At the rev-vdW-DF2 level, BaSrTl₄O₄ in P2/m, no. 10 (remark: doubtful: it relaxed to a cell whose proportions differ from the given one's by over 8%) shows a unit cell volume of 218.3 Å³, a number of formula units Z of 1 and a volume per atom of 21.83 Å³.
At the r2SCAN level, half-Heusler TiIrSb shows a volume of the unit cell of 231.5 Å³ and a number of atoms in the cell of 12.
According to PET-MAD-S 1.6 (machine-learned potential), CuCdVO4 in Cmcm has a cell volume (Z = 4) of 350.6 Å³.
At the r²SCAN+rVV10 level, defect chalcopyrite CdGa₂Te₄ in I4̄, no. 82 shows a cell volume of 447.3 Å³ and a number of formula units Z of 2.